Calculated properties

According to r2SCAN shifted to the HSE06 gap, Lu15O24Sc (C2, no. 5) has a refractive index in the long-wavelength limit of 1.93, a high-frequency dielectric constant ε∞ of 3.74, a n(589 nm) of 1.96, an optical anisotropy Δn in the long-wavelength limit of 0.003, a Δn(589 nm) of 0.003 and an Abbe's number of 48.
At the DFT (r2SCAN) level, PdBe4Al (F-43m) shows a V/N of 10 A^3/atom.
According to r2SCAN+rVV10, CuTe2Y (P2/m, no. 10) has an elastic constant C46 of 8.8 GPa.
At the hybrid DFT (HSE06) level, a defect pair of H in an interstitial position and a substitutional Mg impurity at the B site in h-BN (P6_3/mmc, no. 194) shows a donor level (0/+) above Ev of 0.71 eV, a donor level (0/+) below Ec of 4.84 eV, a transition level (2-/0) above Ev of 4.94 eV and a transition level (2-/0) below Ec of 0.61 eV.